compound & symmetry & functional & unit cell volume (Z = 1) [Å³] \\
\hline
AgCoMo2 & Pmm2 & PBEsol & 56.57 \\